Simulation summary

At the PET-OMat-S (machine-learned potential) level, In4GaP3Bi2 (space group Imm2) shows a shear modulus (Hill average) of 18.35 GPa, a Young's modulus (Hill average) of 48.37 GPa, a Poisson's ratio (Hill average) of 0.318, a longitudinal speed of sound in a polycrystal of 3.470 km/s, a transverse speed of sound in a polycrystal of 1.792 km/s and an elastic Debye temperature of 191.8 K.

According to r²SCAN with spin–orbit coupling, holes in LiSbO3 (space group Pnna) has a Seebeck coefficient at 900 K (doping 1e+18 per cm³) of 784 μV/K, a Seebeck coefficient at 900 K (doping 1e+19 per cm³) of 586 μV/K, a Seebeck coefficient at 900 K (doping 1e+20 per cm³) of 388 μV/K and a Seebeck coefficient at 900 K (doping 1e+21 per cm³) of 195 μV/K.

At the optB88-vdW level, Ag$_2$NiAl$_3$ (space group P4/mmm) shows a formation energy of -0.22 eV per atom.

According to r²SCAN, K$_3$AlP$_2$ (space group Ibam) (+2.4% equibiaxial strain in (001), other strain components zero) has a mean distance to the nearest neighbour of 2.825 Å, a shortest distance from K to its first shell of neighbours of 3.192 Å and a longest distance from K to its first shell of neighbours of 3.921 Å.